Simulation summary

Rb₂Sb₂STe₃ (P1, no. 1) / DFT (PBEsol) / cell volume (8 atoms) 308.6 Å³
titanium monophosphide (Fm3̄m, no. 225) / WC / volume of the conventional unit cell 120.7 Å³ / number of atoms in the cell 8